Simulation summary

| Compound | Symmetry | Functional | Cell volume V (Z = 2) [Å³] |
|---|---|---|---|
| InPd5Ca2Ge2 | P4/mbm, no. 127 | r2SCAN meta-GGA | 367.4 |